DFT results

According to PBEsol, InSnSb in Cm, No. 8 has a lattice parameter a of 6.612 Å, a b of 5.900 Å, a lattice constant c of 8.542 Å, a ρ of 7.288 g/cm3, an average nearest-neighbor distance of 3.002 Å and a conventional unit-cell parameter β of 103.7 °.
In experiments on ZnS (P63mc), the band gap is 3.85 eV (4H). At the HSE06 level, 4H-ZnS shows a calculated minimum direct band gap of 3.46 eV.
At the r2SCAN level, Nb2Pd3Se8 in Pbam shows a max. phonon frequency of 290 cm-1, an average phonon frequency of 169 cm-1, an equivalent Debye temperature for the first phonon frequency moment of 323 K, a width of the widest forbidden frequency range between phonon bands of 0 cm-1, a zero-point vibrational energy (ZPVE) of 31.3 meV/atom and a gravimetric heat capacity at constant volume (298 K) of 0.268 J/g·K.
According to r2SCAN+rVV10, a-Zn₀.₅₆Ge₀.₃Sn₀.₁₄Ox (remark: a learned potential made the glass; this method failed its lab check; its conductivities tend to be low) has an Allen–Feldman thermal conductivity κAF at T = 600 K of 0.835 W/mK.
According to r2SCAN, the (10-10) surface of CaScMg6 in P-6m2 (ending in 2 Mg over Mg) has a work function Φ of 3.7 eV.
At the r2SCAN+rVV10 level, Ag4Ge2Te5 in R-3m shows a resistivity–mean free path product along the worst axis of 87.9 ×10⁻¹⁶ Ω m².
According to r2SCAN+rVV10, LiAgAl2Te4 in I-4 has a distance to the convex hull of 0.0 meV/atom, a cohesive energy of 3.40 eV per atom, a ρ of 4.72 g/cm3 and an E_form (SOC) of -0.603 eV per atom.
According to r2SCAN, Zr₃VO in Pm3̄m, No. 221 has a max. atomic moment of 1.89 Bohr magnetons, a μ0M of 0.00 T, an abs(P(EF)) of 0.00 % and a magnetic energy difference ΔE = E_other − EFM (lowest-energy other order) of -37 meV per magnetic atom.
At the r2SCAN level, Ho₂Ni₂Pb in Cmmm, No. 65 shows an E_f of -0.6 eV per atom.
At the PBEsol level, ordered W₀.₅Mo₀.₅O₃ in Fm3̄m, No. 225 shows a V/N of 14 A^3/atom.
At the rVV10 level, Sn₂SO₂ in Cm, No. 8 shows a V/N of 20 A^3/atom.
At the r2SCAN+rVV10 level, AgGaI₂Br₂ in P1, No. 1 shows a V/N of 35 A^3/atom.
At the HSE06 level, Co₃Al₂Ge₂ in Immm, No. 71 ((100) plane strained biaxially by -1%) shows a V/N of 12 A^3/atom.
According to r2SCAN+rVV10, a random alloy of Bi3SbTe3 in R-3m has a mixing enthalpy of 6.7 meV/atom, an enthalpic interaction parameter of 0.063 eV per shared site, a ρ of 7.85 g/cm3 and a relative excess volume V^E/V_Vegard of 0.5 %.
At the r2SCAN+U level, the (110) facet of HfVO₄ in I4₁md, No. 109 (outermost layer O, subsurface O and HfV, from the bulk band edges) shows a surface ionization potential of 6.2 eV.
At the r2SCAN level, Sr₂Pa(SH)S₄ in Cmc2₁, No. 36 shows a K/μ of 1.77, a longitudinal sound velocity of 3.97 km s⁻¹, a transverse sound velocity of 2.26 km s⁻¹, a Debye velocity of 2.51 km s⁻¹, a characteristic Debye temperature Θ of 260 K and a minimum lattice contribution to the thermal conductivity of 0.57 W/mK.
At the r2SCAN+rVV10 level, LiCdInBr₄ in P2₁/m, No. 11 shows a Bader volume averaged over Li sites of 3.7 Å^3, a Bader volume averaged over Cd sites of 19.1 Å^3, a Bader volume averaged over In sites of 31.0 Å^3 and a Bader volume averaged over Br sites of 37.1 Å^3.
At the r2SCAN level, Ba2Ti3Ir4O18 in P21/c shows a 5p-projected electron count per Ba site in the occupied bands of 5.9, an occupied Ba 5p band centre relative to the VBM of -11.23 eV, a 3d-projected electron count per Ti site in the occupied bands of 1.9, an occupied Ti 3d band centre relative to the VBM of -4.20 eV, a 5d-projected electron count per Ir site in the occupied bands of 6.4 and an occupied Ir 5d band centre relative to the VBM of -4.35 eV.
At the r2SCAN level, NbV₂Al in P4/mmm, No. 123 shows a minimum niobium–vanadium bond distance d_min of 2.71 Å and a minimum vanadium–aluminum bond distance d_min of 2.75 Å.
According to r2SCAN, MgRhZn in Imma has an electronic DOS in a window of about ±0.2 eV centered on the Fermi energy of 0.367 states/eV per atom, a direction-averaged Drude plasma frequency of 5.395 eV and a ρ × λ (directional average) of 12.26 10⁻¹⁶ Ω m².
At the r2SCAN+U level, RaMn(AsO₄)₂ in C2/m, No. 12 shows a 2p-projected electron count per O site in the occupied bands of 5.0 and an occupied O 2p band centre relative to the VBM of -2.42 eV.
At the r2SCAN+rVV10 level, RbH₂I₃ in P1̄, No. 2 shows a distance to the convex hull of 55 meV/atom, a cohesive energy of 2.19 eV per atom, a ρ of 3.60 g/cm3 and an E_form (SOC) of -0.537 eV per atom.
At the r2SCAN level, Ba₂InNpS₆ in P2₁/c, No. 14 shows a bulk modulus B0 of 63 GPa.
At the HSE06 level, Ag₂HfO₃ in C2/m, No. 12 shows a calculated minimum direct band gap of 2.77 eV and a bandgap calculated with spin–orbit coupling (SOC) of 2.68 eV.
At the r2SCAN level, La₃BeCrS₇ in P6₃, No. 173 shows a largest magnetic moment from the spin density integrated over an atomic sphere of 2.66 Bohr magnetons, an average spin splitting in the highest 1 eV of occupied states of 0.011 eV, an avg. spin splitting (CBM to CBM + 1 eV) of 0.009 eV and an energy difference E_non-AM − EAM between the most stable non-altermagnetic and altermagnetic orders of 0.1 meV per magnetic atom.
At the r2SCAN+rVV10 level, Sr₂InAs₂ in Cmc2₁, No. 36 shows an ε2^inter(0.5 eV) of 3.5, an ε2^inter(0.75 eV) of 3.2, an ε2^inter(1 eV) of 3.0, an ε2^inter(1.25 eV) of 4.8, an ε2^inter(1.5 eV) of 5.9 and an ε2^inter(2 eV) of 5.5.
At the r2SCAN level, PmSnSbO₆ in P3̄1c, No. 163 shows a density of states effective mass for electrons of 0.40 m_0, an effective DOS Nc (T = 300 K) of 6.2e+18 per cm³, an energy distance from the lowest conduction band to the next of 1.14 eV, a hole effective mass mh* of 5.7 m_0, an effective hole mass for density of states calculations of 13 m_0 and a 300 K effective density of valence-band states NV of 1.2e+21 per cm³.
At the r2SCAN level, K₃NaCr₂O₈ in C2/c, No. 15 shows a Bader volume averaged over K sites of 19.2 Å^3, a Bader volume averaged over Na sites of 8.1 Å^3, a Bader volume averaged over Cr sites of 7.1 Å^3 and a Bader volume averaged over O sites of 17.5 Å^3.
At the r2SCAN with spin–orbit coupling level, BiPCl in C2/m, No. 12 shows a valence-band spin splitting Δv of 0.00 meV, a spin-splitting parameter α of the valence band of 0.00 eV Å, an energy separation of the spin-split conduction bands of 0.00 meV and a spin-splitting parameter α of the conduction band of 0.00 eV Å.
According to r2SCAN with spin–orbit coupling, hole carriers in Cu₂WTe₄ in I4̄2m, No. 121 (remark: The undoped crystal's own electrons and holes change the coefficient by 10 μV/K or more up to 10¹⁸ per cm³ at 600 K and up to 10¹⁹ at 900 K, and the second set's often at heavier doping and lower temperature too. Those values hang on the gap, and on giving electrons and holes the same relaxation time. r2SCAN usually makes a gap too narrow. HSE06 gives these bands a gap of 0.95 eV) has a thermopower at 900 K for a doping level of 1e+18 cm⁻³ of 275 μV K⁻¹, a thermopower at 900 K for a doping level of 1e+19 cm⁻³ of 387 μV K⁻¹, a thermopower at 900 K for a doping level of 1e+20 cm⁻³ of 265 μV K⁻¹ and a thermopower at 900 K for a doping level of 1e+21 cm⁻³ of 110 μV K⁻¹.
At the EAM (force field) level, Ti₂CuAl₃ in R3̄m, No. 166 (remark: doubtful: it relaxed to a cell whose proportions differ from the given one's by over 8%) shows a minimum optical phonon frequency ω_min at the Γ point (imaginary modes negative) of -40.06 cm-1.
According to r2SCAN, beta-Sn2P2O7 in P-1 has a Bader volume averaged over Sn sites of 24.7 Å^3, a Bader volume averaged over P sites of 2.9 Å^3 and a Bader volume averaged over O sites of 15.9 Å^3.